FeNiPt2 (P4/mmm, tetragonal) / DFT (r2SCAN) / conventional cell volume (Z = 1) 54.08 Å³
Hf2CoCuGe2 (R3m, rhombohedral) / PET-OMat-S (machine-learned potential) / conventional cell volume (hexagonal axes, 18 atoms) 306.8 Å³
Ba2Mg2BiAsH2 (P21/m, monoclinic) / DFT (r2SCAN) / conventional cell volume (Z = 2) 399.2 Å³
MnNpBr5 (C2/c, monoclinic) / r2SCAN+U+rVV10 / conventional cell volume 1003 Å³ / number of formula units Z 4